Calculated properties

## tetragonal scheelite BiVO4 (space group I41/a)
the RPA on formation and cohesion (on r2SCAN's orbitals) results
ACFDT-RPA formation energy: -2.00 eV per atom

## Rb2Y2PaSe6 (space group C2/m)
r2SCAN+rVV10 results
computed smallest direct band-gap energy E_g,dir: 0.81 eV
computed SOC-corrected band gap: 0.65 eV

## Zr2Fe3Al (space group P63/mmc)
r²SCAN results
volume per atom: 15.3 A^3/atom

## Hf2In2N (space group R-3m)
r²SCAN results
volume per atom: 18.7 A^3/atom

## Y2ZrGeSe6 (space group Pnnm)
r2SCAN+rVV10 results
computed E_g: 0.28 eV

## Ba3Mn2O5 (space group Immm), on the lattice of Ba3Cu2O5
r²SCAN results
minimum optical phonon frequency ω_min at the Γ point (imaginary modes negative): 73.41 cm^-1

## Ni6InTe2 (space group I4mm)
r²SCAN results
computed E_g: 0.00 eV

## TlAlTiO4 (space group Imm2)
r²SCAN results
m_e*[010]: 0.52 mₑ
conduction-band effective mass along c: 0.63 mₑ
m_e* along a: 0.81 mₑ

## Mg3MoN4 (space group Pmn21)
r²SCAN results
formation energy from the elements: -1.00 eV per atom

## Gd2Ti2O7 (space group C2/m)
r²SCAN results
EFG V_zz (Gd): 12.7 ×10²¹ V/m²
asymmetry parameter η of the Gd EFG tensor: 0.99
magnitude of e²qQ/h at the Gd site: 391 MHz
maximum gadolinium nuclear quadrupole resonance (NQR) frequency: 225 MHz
EFG V_zz (Ti): 3.42 ×10²¹ V/m²
asymmetry parameter η of the Ti EFG tensor: 0.35

## Pd3In2Sb, thin (110)-oriented layer, about 12 Å thick (on the ordered crystal's own axes), with Tl for the outermost In
GGA-PBEsol results
workfunction: 4.41 eV

## SrCo2Ga (space group R-3m)
r²SCAN results
unscreened Drude plasma energy: 4.43 eV
minimum unscreened plasma energy over polarizations: 0.73 eV
lowest-energy plasmon: 5.81 eV
negative of the ratio of the real to the imaginary part of the permittivity at 633 nm: 0.14
solar absorptance of an opaque sample: 45 %
daylight transmittance of a 10 nm film: 37 %

## junction between K0.5Na0.5Ta0.5Nb0.5O3 and Ba0.5Sr0.5TiO3, (001) orientation, at the in-plane lattice constant of SrTiO3
a dielectric-dependent hybrid+SOC results
remark: this method failed a lab check: barrier for electrons
band offset CBM(Ba0.5Sr0.5TiO3) − CBM(K0.5Na0.5Ta0.5Nb0.5O3): 0.166 eV

## SrGa2(P2O7)2 (space group P-1), at 300 K
r²SCAN results
frequency below which phonons contribute 50% of κ_L: 76 cm^-1
frequency below which phonons contribute 90% of κ_L: 230 cm^-1

## K4GeO4 (space group P-1), conduction-band electrons
r2SCAN+SOC results
maximum PF/τ at 300 K: 2.8 ×10¹⁰ W/(m K² s)
maximum PF/τ at 600 K: 7.8 ×10¹⁰ W/(m K² s)
maximum PF/τ at 900 K: 14 ×10¹⁰ W/(m K² s)

## BaAuSn (space group P-6m2)
GGA-PBEsol results
formation energy from the elements: -0.71 eV per atom

## Mg4ZnO5 (space group C2/m)
r2SCAN+rVV10 results
ρ: 4.33 g/cm3
decomposition energy ΔE_d (compound minus competing phases): 14 meV per atom
cohesion energy: 5.06 eV per atom

## SrIn (space group Fdd2)
r2SCAN+SOC results
remark: The undoped crystal's own electrons and holes change the coefficient by 10 μV/K or more up to 10²⁰ per cm³ at 300 K, up to 10²¹ at 600 K and up to 10²¹ at 900 K, and the second set's often at heavier doping and lower temperature too. Those values, of which some even have their sign reversed, hang on the overlap, and on giving electrons and holes the same relaxation time. r2SCAN can close a real gap. HSE06 gives these bands no gap
undoped electrical conductivity over relaxation time at 300 K: 18 ×10¹⁸ per Ω m s
undoped electrical conductivity over relaxation time at 600 K: 23 ×10¹⁸ per Ω m s
undoped electrical conductivity over relaxation time at 900 K: 31 ×10¹⁸ per Ω m s

## CrBrI2 (space group Cmcm)
rVV10 results
remark: not the ground state
formation energy from the elements: -0.85 eV per atom

## Li3AlSb2 (space group Ibam)
r²SCAN results
NN Al–Sb separation: 2.71 Å
NN Li–Sb separation: 2.80 Å

## SO2 (space group P21), at 6 GPa
rVV10 results
minimum optical phonon frequency ω_min at the Γ point (imaginary modes negative): 87.74 cm^-1

## Hf3TaGa2 (space group Fmm2)
r²SCAN results
avg. Bader charge (Hf): 1.04 e
avg. Bader charge (Ta): -0.25 e
avg. Bader charge (Ga): -1.43 e

## W3Mo8 (space group C2/m)
r²SCAN results
N(E_F): 0.50 per eV per atom

## C33H34BLiN2O6 (space group P1)
r2SCAN+rVV10 results
avg. Bader charge (Li): 0.90 e
avg. Bader charge (B): 2.31 e
avg. Bader charge (C): 0.17 e
avg. Bader charge (O): -1.31 e
avg. Bader charge (N): -1.30 e
avg. Bader charge (H): 0.05 e

## amorphous Al0.8B0.2O1.5/GaN interface
dielectric-dependent PBE0 results
remark: a learned potential made the glass
computed insulator band gap: 7.68 eV

## NaTlB2Br8 (space group R-3)
r2SCAN+rVV10 results
formation energy relative to the convex hull: 5 meV per atom
cohesion energy: 3.16 eV per atom
ρ: 4.50 g/cm3
ΔE_f with SOC: -0.815 eV per atom

## Si2Ge3 (space group Imma)
GGA-PBEsol results
minimum optical phonon frequency ω_min at the Γ point (imaginary modes negative): 65.27 cm^-1
isotropic average of the lattice thermal conductivity tensor at 300 K: 41.66 W/(m·K)
directionally averaged lattice thermal conductivity at 300 K without isotope scattering: 48.44 W/(m·K)

## Tl4HgI6 (space group P4/mnc)
r2SCAN+rVV10 results
net magnetic moment μ: 0.00 μ_B/atom

## Ca4IrCu (space group C2/c)
r²SCAN results
ρ × λ (worst axis): 35.0 ×10⁻¹⁶ Ω m²

## melt-quenched amorphous GePTeS (atomic ratio Ge:P:Te:S = 5:15:45:35)
r2SCAN+rVV10 results
remark: a learned potential made the glass; the alloy has partly unmixed; this method failed its lab check; its conductivities tend to be low
κ_AF at 100 K: 0.120 W/(m·K)
κ_AF at 150 K: 0.126 W/(m·K)
κ_AF at 200 K: 0.129 W/(m·K)
κ_AF at 250 K: 0.130 W/(m·K)
κ_AF at 400 K: 0.132 W/(m·K)
κ_AF at 500 K: 0.132 W/(m·K)

## TiGeSb (space group P4/nmm)
r2SCAN+rVV10 results
shear modulus: 89 GPa
Young's modulus E: 211 GPa

## Ag4CdGe2S7 (space group Cc), holes
HSE06+SOC results
Seebeck coefficient S at T = 600 K and doping concentration 1e+18 cm⁻³: 683 uV/K
Seebeck coefficient S at T = 600 K and doping concentration 1e+19 cm⁻³: 485 uV/K
Seebeck coefficient S at T = 600 K and doping concentration 1e+20 cm⁻³: 289 uV/K
Seebeck coefficient S at T = 600 K and doping concentration 1e+21 cm⁻³: 105 uV/K